{"compound": "ordered Hg0.75Zn0.25Te", "space_group": "I-42m, No. 121", "method": "PET-MAD-S 1.6 (machine-learned potential)", "remark": "without LO-TO splitting", "maximum zone-center phonon frequency (no LO-TO splitting) [1/cm]": 172}